BaZnGaGe₂ [I-4m2] / r2SCAN meta-GGA / computed band gap: 0.00 eV
UH2Cl2 [R-3m] / HSE06 hybrid DFT / computed band gap: 2.61 eV
Cu₂MnTe₃ [P2₁/m] / HSE06 hybrid DFT / computed band gap: 0.00 eV
Cd5MgSe4Te2 [P3m1], +1.6% uniaxial strain along [11-20] / r2SCAN+rVV10 / computed band gap: 0.59 eV